{"compound": "Ag3AsS4 (110) (Pmn21) on top of HfO2 (10-1) (P21/c)", "method": "r²SCAN+rVV10", "work of separation [J/m²]": 0.61, "shortest distance across [Å]": 2.18, "interface dipole [eV]": 0.05}